Simulation summary

| compound | symmetry | theory | result | experiment |
|---|---|---|---|---|
| PtVSe4 | Cm | r2SCAN+rVV10 shifted to the HSE06 gap | long-wavelength index of refraction 3.90; electronic dielectric constant 15.2; RI at 589 nm 3.98; birefringence Δn at long wavelengths 0.733; refractive-index anisotropy at 589 nm 0.966; lowest photon energy with direct absorption coefficient α_dir ≥ 1 μm⁻¹ 1.14 eV | - |
| TbPaMoO6 | P42nm | r2SCAN shifted to the HSE06 gap | long-wavelength index of refraction 2.24; electronic dielectric constant 5.02; RI at 589 nm 2.40; birefringence Δn at long wavelengths 0.163; refractive-index anisotropy at 589 nm 0.027; lowest photon energy with direct absorption coefficient α_dir ≥ 1 μm⁻¹ 1.83 eV | - |
| AgBiVO5 | P-1 | r2SCAN shifted to the HSE06 gap | long-wavelength index of refraction 2.53; electronic dielectric constant 6.43; RI at 589 nm 3.91; birefringence Δn at long wavelengths 0.887; refractive-index anisotropy at 589 nm 2.717; lowest photon energy with direct absorption coefficient α_dir ≥ 1 μm⁻¹ 1.93 eV | - |
| C11H12ClN3O | P-1 | r2SCAN+rVV10 shifted to the HSE06 gap | long-wavelength index of refraction 1.88; electronic dielectric constant 3.52; RI at 589 nm 1.97; birefringence Δn at long wavelengths 0.535; refractive-index anisotropy at 589 nm 0.653; Abbe number 11 | - |
| Ca3P2 | P-3m1 | r2SCAN+rVV10 shifted to the HSE06 gap | long-wavelength index of refraction 2.62; electronic dielectric constant 6.88; RI at 589 nm 3.01; birefringence Δn at long wavelengths 0.035; refractive-index anisotropy at 589 nm 0.057; lowest photon energy with direct absorption coefficient α_dir ≥ 1 μm⁻¹ 2.66 eV | - |
| CdZn4S5 | P3m1 | r2SCAN shifted to the HSE06 gap | long-wavelength index of refraction 2.29; electronic dielectric constant 5.25; RI at 589 nm 2.40; birefringence Δn at long wavelengths 0.040; refractive-index anisotropy at 589 nm 0.045; lowest photon energy with direct absorption coefficient α_dir ≥ 1 μm⁻¹ 2.83 eV | Cd0.2Zn0.8S (alloy): electronic permittivity 5.1 (infrared reflection) |
| C12H14N4 | P-1 | r2SCAN+rVV10 shifted to the HSE06 gap | long-wavelength index of refraction 1.85; electronic dielectric constant 3.44; RI at 589 nm 1.92; birefringence Δn at long wavelengths 0.464; refractive-index anisotropy at 589 nm 0.553; Abbe number 16 | - |
| GdMnCl6 | C2 | r2SCAN+U+rVV10 shifted to the HSE06 gap | long-wavelength index of refraction 1.94; electronic dielectric constant 3.78; RI at 589 nm 1.99; birefringence Δn at long wavelengths 0.125; refractive-index anisotropy at 589 nm 0.311; lowest photon energy with direct absorption coefficient α_dir ≥ 1 μm⁻¹ 1.63 eV | - |
| MnFeSe2 | P-4m2 | r2SCAN+rVV10 shifted to the HSE06 gap | long-wavelength index of refraction 2.68; electronic dielectric constant 7.19; RI at 589 nm 3.06; birefringence Δn at long wavelengths 0.480; refractive-index anisotropy at 589 nm 0.684; lowest photon energy with direct absorption coefficient α_dir ≥ 1 μm⁻¹ 1.98 eV | - |
| Ca2Fe3Sb(PO4)6 | R3 | r2SCAN+U shifted to the HSE06 gap | long-wavelength index of refraction 1.71; electronic dielectric constant 2.91; RI at 589 nm 1.74; birefringence Δn at long wavelengths 0.019; refractive-index anisotropy at 589 nm 0.016; Abbe number 28 | - |
| CsMnP4O12 | P21 | r2SCAN+U shifted to the HSE06 gap | long-wavelength index of refraction 1.61; electronic dielectric constant 2.60; RI at 589 nm 1.63; birefringence Δn at long wavelengths 0.059; refractive-index anisotropy at 589 nm 0.070; Abbe number 42 | - |
| RbCoScS3 | P21/m | r2SCAN shifted to the HSE06 gap | long-wavelength index of refraction 2.20; electronic dielectric constant 4.82; RI at 589 nm 2.35; birefringence Δn at long wavelengths 0.263; refractive-index anisotropy at 589 nm 0.396; lowest photon energy with direct absorption coefficient α_dir ≥ 1 μm⁻¹ 2.74 eV | - |
| C11H12O5N2 | P1 | r2SCAN+rVV10 shifted to the HSE06 gap | long-wavelength index of refraction 1.72; electronic dielectric constant 2.97; RI at 589 nm 1.77; birefringence Δn at long wavelengths 0.233; refractive-index anisotropy at 589 nm 0.264; Abbe number 21 | - |
| Ag3Bi3TiS8 | R-3m | r2SCAN shifted to the HSE06 gap | long-wavelength index of refraction 3.68; electronic dielectric constant 13.5; RI at 589 nm 3.64; birefringence Δn at long wavelengths 0.637; refractive-index anisotropy at 589 nm 0.309; lowest photon energy with direct absorption coefficient α_dir ≥ 1 μm⁻¹ 1.31 eV | - |
| CaUF6 | Fm-3m | r2SCAN+U shifted to the HSE06 gap | long-wavelength index of refraction 1.39; electronic dielectric constant 1.93; RI at 589 nm 1.40; Abbe number 68; lowest photon energy with direct absorption coefficient α_dir ≥ 1 μm⁻¹ 6.73 eV; theoretical onset–gap separation (E_onset − E_gap) 3.11 eV | - |
| K4Os2OCl10 | I4/mmm | r2SCAN+rVV10 shifted to the HSE06 gap | long-wavelength index of refraction 2.24; electronic dielectric constant 5.03; birefringence Δn at long wavelengths 1.014; refractive-index anisotropy at 589 nm 4.937; lowest photon energy with direct absorption coefficient α_dir ≥ 1 μm⁻¹ 1.95 eV | - |
| C6H15BaO13P3 | P-1 | r2SCAN+rVV10 shifted to the HSE06 gap | long-wavelength index of refraction 1.66; electronic dielectric constant 2.75; RI at 589 nm 1.68; birefringence Δn at long wavelengths 0.145; refractive-index anisotropy at 589 nm 0.165; Abbe number 35 | - |
| Rb2NaVS4 | Fddd | r2SCAN+rVV10 shifted to the HSE06 gap | long-wavelength index of refraction 2.05; electronic dielectric constant 4.21; RI at 589 nm 2.22; birefringence Δn at long wavelengths 0.021; refractive-index anisotropy at 589 nm 0.025; lowest photon energy with direct absorption coefficient α_dir ≥ 1 μm⁻¹ 2.86 eV | - |
| CdPd2(PO4)2 | Fddd | r2SCAN shifted to the HSE06 gap | long-wavelength index of refraction 1.96; electronic dielectric constant 3.83; RI at 589 nm 2.02; birefringence Δn at long wavelengths 0.098; refractive-index anisotropy at 589 nm 0.118; lowest photon energy with direct absorption coefficient α_dir ≥ 1 μm⁻¹ 3.06 eV | - |
| CaHfO3 | R-3c | r2SCAN shifted to the HSE06 gap | long-wavelength index of refraction 1.95; electronic dielectric constant 3.81; RI at 589 nm 1.98; birefringence Δn at long wavelengths 0.039; refractive-index anisotropy at 589 nm 0.040; Abbe number 44 | - |
| Li4MgReO6 | C2 | r2SCAN shifted to the HSE06 gap | long-wavelength index of refraction 2.22; electronic dielectric constant 4.93; birefringence Δn at long wavelengths 0.325; refractive-index anisotropy at 589 nm 1.982; lowest photon energy with direct absorption coefficient α_dir ≥ 1 μm⁻¹ 1.75 eV; theoretical onset–gap separation (E_onset − E_gap) 0.06 eV | - |
| BaCaLaSbO6 | P-1 | r2SCAN shifted to the HSE06 gap | long-wavelength index of refraction 1.92; electronic dielectric constant 3.67; RI at 589 nm 1.95; birefringence Δn at long wavelengths 0.030; refractive-index anisotropy at 589 nm 0.032; Abbe number 43 | - |
| Cs2TiBr4Cl2 | C2/m | r2SCAN+rVV10 shifted to the HSE06 gap | long-wavelength index of refraction 2.00; electronic dielectric constant 4.01; RI at 589 nm 2.15; birefringence Δn at long wavelengths 0.079; refractive-index anisotropy at 589 nm 0.134; Abbe number 6.5 | - |
| SrZnPdF6 | P312 | r2SCAN shifted to the HSE06 gap | long-wavelength index of refraction 1.51; electronic dielectric constant 2.29; RI at 589 nm 1.53; birefringence Δn at long wavelengths 0.026; refractive-index anisotropy at 589 nm 0.028; Abbe number 60 | - |
| C2H12N6O6S2Zn | Fdd2 | r2SCAN+rVV10 shifted to the HSE06 gap | long-wavelength index of refraction 1.59; electronic dielectric constant 2.54; RI at 589 nm 1.61; birefringence Δn at long wavelengths 0.045; refractive-index anisotropy at 589 nm 0.047; Abbe number 49 | - |
| ε-Lu2S3 | - | r2SCAN shifted to the HSE06 gap | long-wavelength index of refraction 2.38; electronic dielectric constant 5.66; RI at 589 nm 2.49; birefringence Δn at long wavelengths 0.024; refractive-index anisotropy at 589 nm 0.028; Abbe number 16 | - |
| Li5CrBr2Cl6 | Cmmm | r2SCAN+U shifted to the HSE06 gap | long-wavelength index of refraction 1.80; electronic dielectric constant 3.25; RI at 589 nm 1.85; birefringence Δn at long wavelengths 0.055; refractive-index anisotropy at 589 nm 0.073; Abbe number 25 | - |
| Cs3NaCr2Cl9 | P-3m1 | r2SCAN+U+rVV10 shifted to the HSE06 gap | long-wavelength index of refraction 2.61; electronic dielectric constant 6.84; RI at 589 nm 1.57; birefringence Δn at long wavelengths 1.494; refractive-index anisotropy at 589 nm 0.785; lowest photon energy with direct absorption coefficient α_dir ≥ 1 μm⁻¹ 0.50 eV | - |
| TlPdF3 | Pm-3m | r2SCAN shifted to the HSE06 gap | long-wavelength index of refraction 2.08; electronic dielectric constant 4.31; RI at 589 nm 2.20; Abbe number 10; lowest photon energy with direct absorption coefficient α_dir ≥ 1 μm⁻¹ 3.82 eV; theoretical onset–gap separation (E_onset − E_gap) 0.37 eV | - |
| K3TmSc2O6 | C2/m | r2SCAN shifted to the HSE06 gap | long-wavelength index of refraction 1.83; electronic dielectric constant 3.36; RI at 589 nm 1.86; birefringence Δn at long wavelengths 0.075; refractive-index anisotropy at 589 nm 0.081; Abbe number 42 | - |
| GeAs2 | Pbam | r2SCAN+rVV10 shifted to the HSE06 gap | long-wavelength index of refraction 3.58; electronic dielectric constant 12.8; RI at 589 nm 4.22; birefringence Δn at long wavelengths 0.074; refractive-index anisotropy at 589 nm 0.420; lowest photon energy with direct absorption coefficient α_dir ≥ 1 μm⁻¹ 1.47 eV | - |
| OsO4 | I-42m | r2SCAN+rVV10 shifted to the HSE06 gap | long-wavelength index of refraction 2.10; electronic dielectric constant 4.41; RI at 589 nm 2.18; birefringence Δn at long wavelengths 0.009; refractive-index anisotropy at 589 nm 0.010; Abbe number 20 | - |